r²SCAN predicts that V$_{2}$Ru$_{5}$P (space group Pbam, No. 55) has a mean interband ε2 from 800 to 2500 nm of 45.

r²SCAN gives Nb3VRu4 (space group P4/mmm) a states at the Fermi level of 0.87 per eV per atom.

r2SCAN with HSE06 band edges gives interstitial Ag ($\mathrm{Ag_{i}}$) in AgIn(SO$_{4}$)$_{2}$ (space group C2/m, No. 12) (in the growth that favours it most) a formation energy with Fermi level in mid gap of 1.43 eV.

rev-vdW-DF2 predicts that Hf$_{2}$PtSe$_{4}$Te$_{2}$ (space group P3m1, No. 156) has a lowest optical phonon at the zone centre (negative if imaginary) of 12.22 cm⁻¹.

r2SCAN with HSE06 band edges gives F substituting for Se (FSe) in Cs$_{3}$B$_{6}$H$_{12}$Se$_{4}$Br (space group P6$_{3}$mc, No. 186) (site 6c at 0.23 0.77 0.6) a zero phonon line (electron capture at charge 0) of 3.16 eV, a relaxation energy (electron capture at charge 0) of 1.12 eV, a mean phonon energy (electron capture at charge 0) of 89 meV, a classical barrier to nonradiative capture (electron capture at charge 0) of 0.93 eV, an emission peak if radiative (electron capture at charge 0) of 2.04 eV and an emission width at 300 K (electron capture at charge 0) of 0.77 eV.

r²SCAN gives NaTcF5 (space group C2/c) a magnetic moment of 0.0 μB/atom.

r2SCAN+D3(BJ) predicts that In$_{3}$Ga$_{3}$Se$_{4}$Te$_{2}$ (space group Cm, No. 8) has a lattice constant a of 17.29 Å, a lattice constant b of 3.979 Å, a lattice constant c of 12.42 Å, a density of 5.306 g/cm³, a mean distance to the nearest neighbour of 2.563 Å and a β of the conventional cell of 124.5 °.

r2SCAN+rVV10 predicts that P6/mmm HfB2(10-11) on P4/nmm AgLaOS(001) (remark: this method failed a lab check: work of separation) has a work of separation of 1.71 J/m².

r2SCAN+rVV10 gives the (100) facet of zinc-blende GeSi (remark: may be polar) a surface energy of 1.5 J/m2.

r2SCAN+rVV10 with HSE06 band edges predicts that cubic AcH$_{2}$ (110) deposited on rhombohedral RbTbSe$_{2}$ (10-14), lattice match 2 (remark: this method failed a lab check: a barrier's change between two metals on one substrate; 4f levels left out) has an electron barrier of 0.176 eV and a hole barrier of 2.36 eV.

r²SCAN predicts that Y2CS (space group R-3m) has an electronic permittivity of 14.8, an ionic permittivity of 43.0, a refractive index of 3.85, a birefringence of 0.564, a reflectance below the gap of 0.346 and an electronic polarisability of 15.0 Å³ per formula unit.

r²SCAN predicts that La$_{2}$NSeF (space group C2/m, No. 12) has an electron effective mass of 1.50 m_e.